Sr$_{3}$Li$_{4}$Si$_{2}$N$_{6}$ [C2/m] / r²SCAN / m$_{h}$* (∥ b): 0.58 m₀ / hole effective mass along a direction 9° from [101]: 0.69 m₀ / hole effective mass along a direction 8° from [10−1]: 9.7 m₀
TcTi$_{7}$O$_{16}$ [P2$_{1}$/m] / r²SCAN / calculated band gap: 1.11 eV
Gd2S3-type Y$_{2}$O$_{3}$ [Pnma] / r²SCAN / rigidity modulus: 74 GPa / elastic modulus: 193 GPa [experimental value: Y2O3 (Ia-3): shear modulus 65 GPa, Young's modulus 175 GPa (298 K)]
GaGd$_{3}$O$_{6}$ [Cmc2$_{1}$] / an estimate of Ce³⁺'s light (r2SCAN+U ΔSCF and a learned potential's force constants) / Ce(III) luminescence Stokes shift (est.): 0.46 eV / estimated bandwidth of each component of the Ce³⁺ emission doublet at room temperature: 284 meV
Zn$_{6}$Hf$_{5}$Mg [Immm] / r²SCAN / mean atoms-in-molecules (AIM) basin volume for Mg: 5.9 Å3 / mean atoms-in-molecules (AIM) basin volume for Hf: 16.8 Å3 / mean atoms-in-molecules (AIM) basin volume for Zn: 20.0 Å3
MgBaSbF [P4/nmm] / r2SCAN+rVV10 / B/G: 1.65 / P-wave velocity V$_{P}$: 4.04 km/s / transverse acoustic velocity: 2.34 km/s / Debye sound velocity v$_{D}$: 2.60 km/s / T$_{D}$: 262 K / κ$_{min}$: 0.56 W m⁻¹ K⁻¹
CrFeCa$_{2}$O$_{5}$ [Pnma] / r²SCAN / Néel point: 339 K / T$_{MFA}$: 651 K / θ$_{CW}$: -659 K / width of the magnon spectrum: 86 meV / highest magnon speed: 30 km/s / minimum spin-wave velocity: 20 km/s
In$_{7}$AuLa$_{2}$ [P4mm] / r²SCAN / imaginary part of the interband dielectric function at 0.5 eV: 88 / imaginary part of the interband dielectric function at 0.75 eV: 62 / imaginary part of the interband dielectric function at 1 eV: 51 / imaginary part of the interband dielectric function at 1.25 eV: 37 / imaginary part of the interband dielectric function at 1.5 eV: 32 / imaginary part of the interband dielectric function at 2 eV: 27
RuMn$_{2}$Si [I-4m2] / r²SCAN / rigidity modulus: 79 GPa / elastic modulus: 204 GPa
In$_{3}$AsSe$_{6}$ [P-1], $\mathrm{H_{i}}$ center / DD-RSH-CAM / (−/+) level relative to the valence band maximum: 1.37 eV / (−/+) level's depth below the conduction band minimum: 0.22 eV
MoCr$_{2}$YO$_{6}$ [R3] / r2SCAN+U shifted to the HSE06 gap / calculated E$_{onset}$ − E$_{g}$: 1.07 eV / direct absorption edge (α = 10 μm⁻¹): 4.03 eV / direct optical absorption coefficient α at λ = 589 nm: 0.00 per μm / limiting efficiency of a 0.5-micrometre-thick solar cell based on the direct absorption spectrum: 0.6 %
Sr$_{2}$PH [P2$_{1}$/c] / r²SCAN / enthalpy of formation: -1.07 eV/atom
RhPd3In4 [P4/mmm] / r²SCAN / bulk modulus B: 142 GPa
BiCdK$_{2}$H [P2$_{1}$/m] / r2SCAN+rVV10 / mean atoms-in-molecules (AIM) basin volume for K: 24.2 Å3 / mean atoms-in-molecules (AIM) basin volume for Cd: 25.9 Å3 / mean atoms-in-molecules (AIM) basin volume for Bi: 53.5 Å3 / mean atoms-in-molecules (AIM) basin volume for H: 18.5 Å3
amorphous Hf90Zr10 oxide / r2SCAN+rVV10 (remark: a learned potential made the glass) / material density: 9.159 g cm⁻³ / Young's modulus E: 150.887 GPa / average coordination number of the cations: 6.445 / bond length (mean): 2.112 angstrom / energy of formation from the elements: -3.715 eV/atom
Pd7Pt4Ag [P-3m1] / r²SCAN / saturation magnetic polarisation J$_{s}$: 0.21 T / spin polarisation at the Fermi level: -31 %
RuO$_{5}$P [C2/c] / HSE / calculated band gap: 1.81 eV
Cs$_{2}$Al$_{2}$O$_{9}$P$_{2}$ [P-1] / r²SCAN / C24: 10.6 GPa / C25: -2.0 GPa / C26: 11.8 GPa / C34: 0.5 GPa / C35: 2.2 GPa / C36: -3.8 GPa
CuRbO$_{2}$ [Cmcm], temperature: 600 K / r²SCAN / median heat-carrier MFP: 3.2 nm / median heat-carrier speed: 3.5 km/s / median relaxation time τ of the heat carriers: 0.71 ps
BiPdHo [F-43m], $\mathrm{H_{i}}$ center / r2SCAN with HSE06 band edges (remark: 4f levels left out) / acceptor ionization energy (−/0): 0.01 eV / (−/0) level's depth below the conduction band minimum: 0.13 eV
SrCoC$_{2}$O$_{6}$ [P-1] / r2SCAN+U / energy above the ground-state hull: 26 meV/atom / D$_{calc}$: 3.81 g cm⁻³
Mn3GeSn2 [P6/mmm], spins alternating (0001) planes / MGGAC / density of states within about 0.4 eV of the Fermi energy: 0.625 states/eV per atom / maximum site-projected spin moment: 3.401 μ_B
K3ZnH5 [I4/mcm] / r²SCAN / D$_{calc}$: 2.01 g cm⁻³ / energy relative to competing phases: -1 meV/atom / atomization energy per atom: 2.06 eV/atom
amorphous Hf-Zr-Al-O (cation ratio Hf:Zr:Al = 69:20:11) / r²SCAN (remark: a learned potential made the glass) / static dielectric constant: 18.667
Ag$_{4}$TiSc$_{5}$In$_{2}$ [I4/mmm] / GGA-PBEsol / density of states within about 0.4 eV of the Fermi energy: 0.943 states/eV per atom / spin polarization P close to the Fermi level: 12.68 % / arithmetic mean of the Voigt and Reuss shear moduli: 30.77 GPa / Young's modulus (Voigt–Reuss–Hill average): 82.71 GPa / highest Gamma-point phonon wavenumber of the calculated cell: 232.3 cm-1 / maximum site-projected spin moment: 1.109 μ_B
Cu$_{2}$PO$_{4}$F(001) surface [C2/c], terminated by a half layer of Cu over OF, 2 O, Cu, O, P, P, O, Cu, 2 O, OF, 2 Cu and OF / r²SCAN / calculated E$_{g}$(surface): 0.78 eV
MgMoN2 [P63/mmc], Ca substituting for Mo, 1 in 8 / GGA-PBEsol (remark: doubtful: the moment doesn't fit the electron count, so bands are partly filled on this k-mesh) / total spin moment m$_{s}$ of the cell: 1.867 μ_B / maximum site-projected spin moment: 0.252 μ_B
CaHF$_{13}$As$_{2}$ [P2$_{1}$/c] / r²SCAN / shortest H–F bond length: 0.94 angstrom / shortest As–F bond length: 1.69 angstrom / shortest Ca–F bond length: 2.32 angstrom
Mo$_{2}$SSe$_{2}$Te [Pm], under biaxial strain of +1% in the (001) plane / rVV10 (remark: without LO-TO splitting) / top zone-centre optical mode: 370 cm-1
S [Cmcm] / vdW-DF3-opt1 / lowest optical-branch frequency at the BZ center (negative for an imaginary mode): 65.38 cm-1
CrMnTl$_{2}$Br$_{6}$ [I4/m] / r2SCAN+U+rVV10 / calculated E$_{g}$^dir: 1.38 eV / calculated E$_{g}$ (with SOC): 1.32 eV
Cd$_{2}$RbCsP$_{2}$ [P4mm], under biaxial strain of +1.6% in the (001) plane, other dimensions fixed / PBEsol0+SOC / lowest optical-branch frequency at the BZ center (negative for an imaginary mode): 61.44 cm-1